Calculations on Cs3Ag(PO4)2 [C2/m] with r2SCAN meta-GGA yield an O 2p PDOS per atom integrated over occupied states of 5.0 and a centroid of the occupied O 2p PDOS (E_VBM = 0) of -2.35 eV.

Calculations on BaAu2As2 [P2_1/m] with r2SCAN meta-GGA yield a Ba 5p PDOS per atom integrated over occupied states of 6.0, a band center ε_5p − E_F of occupied Ba states of -13.63 eV, an Au 5d PDOS per atom integrated over occupied states of 9.6, a band center ε_5d − E_F of occupied Au states of -4.77 eV, an As 4s PDOS per atom integrated over occupied states of 1.8 and a band center ε_4s − E_F of occupied As states of -10.97 eV.